Q: What does r2SCAN give for AgInF4 (space group R-3m)?
A: The high-frequency dielectric constant ε_∞ (r2SCAN) is 2.76.

Task: estimate the r2SCAN result for CdGeAsP (space group I212121).
Answer: high-frequency dielectric constant ε_∞ (r2SCAN) 12.39

Task: estimate the r2SCAN result for hemimorphite (Zn4Si2O7(OH)2·H2O).
Answer: high-frequency dielectric constant ε_∞ (r2SCAN) 2.68

Q: What does r2SCAN give for rhombohedral Cs8AuTl6In5 (space group R-3, rhombohedral)?
A: The high-frequency dielectric constant ε_∞ (r2SCAN) is 10.12.

Task: estimate the r2SCAN result for rhombohedral MgGa2Te4 (space group R-3m, rhombohedral).
Answer: high-frequency dielectric constant ε_∞ (r2SCAN) 8.84

Task: estimate the r2SCAN result for RbHfF5 (space group Cmce).
Answer: high-frequency dielectric constant ε_∞ (r2SCAN) 2.29

Task: estimate the r2SCAN result for trigonal CuScS2 (space group P3m1, trigonal).
Answer: high-frequency dielectric constant ε_∞ (r2SCAN) 9.26

Q: What does r2SCAN give for spinel MgGa2O4?
A: The high-frequency dielectric constant ε_∞ (r2SCAN) is 3.43.

Q: What does r2SCAN give for hexagonal LiHgBO3 (space group P-6, hexagonal)?
A: The high-frequency dielectric constant ε_∞ (r2SCAN) is 3.87.

Q: What does r2SCAN give for triclinic AlZr3Ti5WO20 (space group P1, triclinic)?
A: The high-frequency dielectric constant ε_∞ (r2SCAN) is 5.74.

Q: What does r2SCAN give for rhombohedral Pb3In4O12 (space group R3, rhombohedral)?
A: The high-frequency dielectric constant ε_∞ (r2SCAN) is 6.15.

Task: estimate the r2SCAN result for TaO(PO4) (space group P4/n).
Answer: high-frequency dielectric constant ε_∞ (r2SCAN) 3.72